DFT results

formula & symmetry & functional & result \\
\hline
CSe & #62 & HSE06+BSE & binding energy of the first direct exciton 2.611 eV; lowest optically allowed excitonic transition energy 3.333 eV \\
trimagnesium diantimonide & #206 & r2SCAN+rVV10 & average Bader volume of Mg 8.0 Å^3; average Bader volume of Sb 61.0 Å^3 \\